Calculations on LaLuTe3 (space group Cmcm) with BEEF-vdW yield a unit-cell volume of 678.0 Å³ and a number of formula units Z of 4.
With r2SCAN meta-GGA, we obtain for monoclinic SrSc2TiS6 (space group P21/c) a unit-cell volume of 852.8 Å³, a number of atoms in the cell of 40 and a volume per atom of 21.32 Å³.
Calculations on CsCl-type LiHg (space group Pm-3m) with DFT (PBE) yield a unit-cell volume (2 atoms) of 37.15 Å³.
Calculations on trigonal NiAl2 (space group P-3m1) with DFT (PBEsol) yield a unit-cell volume (3 atoms) of 40.55 Å³ and a volume per atom of 13.52 Å³.
Calculations on tetragonal SnZrTi2O8 (space group P-4m2) with DFT (PBEsol) yield a unit-cell volume of 125.6 Å³ and a number of atoms in the cell of 12.
Calculations on merenskyite (palladium ditelluride) with vdW-DF-cx yield a unit-cell volume of 72.45 Å³, a number of atoms in the cell of 3 and a volume per atom of 24.15 Å³.
With r2SCAN meta-GGA, we obtain for elpasolite-type (NH4)2NaFeF6 a unit-cell volume of 618.5 Å³ and a number of formula units Z of 4.
With PET-OMAD-S (machine-learned potential), we obtain for trigonal In3Ga2AsN6 (space group P3m1) a unit-cell volume (Z = 1) of 166.8 Å³.
Calculations on Sn3Ge3Si2 (space group Fmm2) with r2SCAN meta-GGA yield a unit-cell volume (32 atoms) of 844.4 Å³.
Calculations on tetragonal RbCa2H5 (space group I4/mcm) with r2SCAN meta-GGA yield a unit-cell volume (32 atoms) of 542.4 Å³ and a volume per atom of 16.95 Å³.
Calculations on tetragonal Zr2PtPd3Si4 (space group P-4m2) with DFT (PBEsol) yield a unit-cell volume (Z = 1) of 157.6 Å³.
Calculations on Li2Pd2Bi (space group R-3m) with r2SCAN meta-GGA yield a unit-cell volume (hexagonal axes, 15 atoms) of 251.2 Å³ and a volume per atom of 16.75 Å³.
With r2SCAN meta-GGA, we obtain for YBiGaSbO7 (space group Ima2) a unit-cell volume of 554.8 Å³ and a number of formula units Z of 4.
With HSE06 hybrid DFT, we obtain for orthorhombic MgGa2SnN4 (space group Amm2) a unit-cell volume (16 atoms) of 201.6 Å³ and a volume per atom of 12.60 Å³.
With r2SCAN meta-GGA, we obtain for orthorhombic CsTa3Te2S4 (space group Amm2) a unit-cell volume of 571.2 Å³ and a number of atoms in the cell of 20.
Calculations on Na2LuIO6 (space group P21/c) with DFT (PBE) yield a unit-cell volume of 254.6 Å³, a number of atoms in the cell of 20 and a volume per atom of 12.73 Å³.
With MACE-MPA-0 (machine-learned potential), we obtain for Sr2AgAuAsPO8 (space group Amm2) a unit-cell volume (Z = 2) of 428.4 Å³ and a volume per atom of 15.30 Å³.
Calculations on hexagonal ScZn2 (space group P63/mmc) with r2SCAN meta-GGA yield a unit-cell volume (12 atoms) of 198.3 Å³.
Calculations on cubic Ba3Pd4Ga4 (space group I-43m) with r2SCAN meta-GGA yield a unit-cell volume of 519.4 Å³ and a number of atoms in the cell of 22.
Calculations on tetragonal WRu (space group P4/mmm) with DFT (PBE) yield a unit-cell volume (Z = 1) of 30.01 Å³.
Calculations on hexagonal CdBe2O3 (space group P61) with r2SCAN meta-GGA yield a unit-cell volume (36 atoms) of 347.4 Å³ and a volume per atom of 9.650 Å³.
Calculations on trigonal ordered Ge0.5SiSn0.5C (space group P3m1) with PET-MAD-S 1.6 (machine-learned potential) yield a unit-cell volume (6 atoms) of 92.58 Å³ and a volume per atom of 15.43 Å³.
With DFT (PBE), we obtain for tetragonal SrAl2HfO6 (space group P4/mmm) a unit-cell volume of 102.7 Å³ and a number of formula units Z of 1.
Calculations on tetragonal aluminum arsenate (AlAsO4) (space group I-4) with HSE06 hybrid DFT yield a unit-cell volume of 201.8 Å³ and a number of formula units Z of 2.